formula  space group  system  method  isotropic surface stress f (tensile positive) [N/m]
Ga2TeS2(110) surface  No. 109  terminated by Ga over half a layer of S and Te  r²SCAN+rVV10  -0.2
Ir2YB2(010) surface  No. 70  terminated by B over YIr2  DFT-r2SCAN  2.6
Ga5Y3(100) surface  No. 62  terminated by Ga over Y  DFT-r2SCAN  1.1
La6Bi2Sb3Se  C2/m  (100) surface, ending in La2BiSb over La2SbSe  r²SCAN+rVV10  0.8
Zn2SrAs2(10-11) surface  No. 164  terminated by Zn over As  DFT-r2SCAN  0.4
Chevrel-phase Mo3Te4(10-11) surface  -  terminated by Te over Te and Mo  DFT-r2SCAN  0.4
AuSn2  Pbca  (100) surface, ending in Sn over Sn and Au  DFT-r2SCAN  -0.3
Ag(100) surface  -  terminated by Ag over Ag  DFT-r2SCAN  1.2